Simulation summary

At the r²SCAN level, Hf3Zr6N (Cmc2_1, #36) shows an elastic stiffness constant C11 of 193 GPa, an elastic stiffness constant C12 of 74.2 GPa, an elastic stiffness constant C13 of 66.1 GPa, an elastic stiffness constant C22 of 193 GPa, an elastic stiffness constant C23 of 66.9 GPa and an elastic stiffness constant C33 of 197 GPa.